DFT results

With DFT (r2SCAN), we obtain for LiPH2Se2 (space group C2/m) an E_form of -0.4 eV/atom.
With optB86b-vdW, we obtain for orthorhombic NiTiSi2 (space group Cmcm) (remark: doubtful: it includes the strain energy of another functional's geometry) an E_form of -0.5 eV/atom.
With PET-OMat-S (machine-learned potential), we obtain for VRuCoSi3 (space group Pmm2) an E_form of -0.4 eV/atom.
With r²SCAN+rVV10, we obtain for cubic MgGa2S4 (magnesium gallium sulfide) (space group Fd-3m) an E_form of -1.0 eV/atom.